| Formula | Space group | Case | Method | Remark | Result |
|---|---|---|---|---|---|
| trigonal Gd2GeCl2 | P-3m1, #164 | T = 300 K | r2SCAN+rVV10 | - | lattice thermal conductivity along the a axis 8.2 W m⁻¹ K⁻¹; b-direction phonon thermal conductivity k_ph 8.2 W m⁻¹ K⁻¹; c-axis lattice thermal conductivity 0.95 W m⁻¹ K⁻¹ |
| orthorhombic CuNiV2Si2(100) slab | Pmn21, #31 | - | DFT (r2SCAN) | - | work function 4.5 eV |
| tetragonal Cu2TbGdO2Te2 | P4mm, #99 | - | DFT (r2SCAN) | - | size of the spin moment μ_S per gadolinium atom with spin-orbit interaction, neglecting the 4f moments on terbium 6.83 μB |
| rhombohedral ordered Hg0.25Cd0.75S | R3m, #160 | - | DFT-LDA | doubtful: it includes the strain energy of another functional's geometry | enthalpy of formation -0.6 eV per atom |
| monoclinic ordered Sr0.5Ca0.5CeAs2 | P2/m, #10 | - | r2SCAN+rVV10 | - | hull distance 9 meV/atom; atomisation energy per atom 4.64 eV per atom; crystallographic density D_x 5.37 g/cm³ |
| orthorhombic Lu2EuO4 | Pnma, #62 | - | r2SCAN+U | - | Néel temperature 8.2 K; T_MF 29 K; θ_CW 27 K; magnon bandwidth W 4.2 meV; spin-wave velocity v_sw (maximum) 0.16 km s⁻¹; minimum spin-wave velocity 0.04 km s⁻¹ |
| orthorhombic LaBaSi2(010) slab | Cmcm, #63 | - | DFT (r2SCAN) | - | specific surface energy 0.5 J/m^2 |
| orthorhombic strontium peroxide | Pnma, #62 | V_Sr, assuming phase equilibrium with the bulk decomposition products | r2SCAN with HSE06 band edges | further charges may be stable | formation energy (E_F = E_g/2) 0.07 eV |
| KSr2AcS4 | P2/m | - | r2SCAN+rVV10 shifted to the HSE06 gap | - | refractive index n (λ → ∞) 2.11; ε_∞ 4.43; RI at 589 nm 2.20; zero-frequency electronic birefringence Δn(0) 0.053; birefringence Δn at 589 nm 0.064; E_onset (direct absorption, α = 1/μm) 3.50 eV |
| tetragonal PtCa5Ge2 | I4/mcm, #140 | - | DFT (r2SCAN) | - | unscreened intraband plasma energy 1.69 eV; ħω of the lowest plasmon 11.95 eV; absorptance averaged over the solar spectrum in the opaque limit 54 %; fraction of daylight transmitted by a 10-nm-thick film 34 %; hyperbolic window width 0.00 eV; ⟨ε_2^inter⟩ (800–2500 nm) 22 |
| C11H13BrN2O | P21 | - | r2SCAN+SOC | - | VB spin splitting 0.00 meV; conduction-electron spin splitting 2 meV |
| orthorhombic GaNi14Co | Amm2, #38 | - | DFT (r2SCAN) | - | volume 11 A^3/atom |
| hexagonal SrNaP | P-62m, #189 | - | DFT (r2SCAN) | - | powder SHG coefficient 11.9 pm/V; maximum SHG coefficient d for parallel pump and harmonic polarizations 17.3 pm/V; Miller coefficient 0.064 pm/V |
| rhombohedral Fe3SrCl12 | R3c, #161 | - | r2SCAN+U+rVV10 | - | magnetic moment at the Fe site 3.81 μB |
| trigonal Zr2HfO3 | P-31m, #162 | - | DFT (r2SCAN) | - | volume 13 A^3/atom |
| monoclinic ordered IrSn0.5Ge0.5 | P21/c, #14 | - | DFT (r2SCAN) | - | density of states at the Fermi energy 0.37 per eV per atom |